formula & symmetry & theory & result \\
\hline
AsF₆K & P3̄1c, No. 163 & HSE06 & cell volume V (Z = 2) 295.4 Å³ \\
Ba3Cu6SiGe2 & C2/m & GGA-PBEsol & cell volume V (Z = 2) 506.7 Å³ \\
Sc₂CoSnGe (scandium cobalt tin germanide) & C2/m, No. 12 & GGA-PBEsol & cell volume V (Z = 4) 361.4 Å³ \\
BeBrI₃Zn & P1, No. 1 & rVV10 & cell volume V 205.6 Å³; number of formula units Z 1 \\
BaNi4Sn2 & I4/mcm & GGA-PBE & cell volume V 504.6 Å³; number of atoms in the cell 28 \\
In₄AlN₅ (indium aluminum nitride) & I4̄m2, No. 119 & LDA & cell volume V 280.2 Å³; number of formula units Z 2 \\
intermetallic NaNb₃Au₂ & P4/mmm, No. 123 & r²SCAN & cell volume V (6 atoms) 115.6 Å³ \\
TlPbI₃ (thallium lead iodide) & Pm3̄m, No. 221 & GGA-PBE & cell volume V (Z = 1) 255.2 Å³ \\
IrCu & R-3m & GGA-PBEsol & cell volume V (hexagonal axes) 77.81 Å³; number of atoms in the cell 6 \\
CuZn2InSe4 & I-42m & r²SCAN & cell volume V (Z = 2) 378.1 Å³ \\
RbKPb₂O₃ (rubidium potassium lead oxide) & R32, No. 155 & r²SCAN & cell volume V (hexagonal axes, 21 atoms) 495.8 Å³; volume per atom 23.61 Å³ \\
rock-salt BaO & Fm-3m & LAK & cell volume V 175.8 Å³; number of formula units Z 4 \\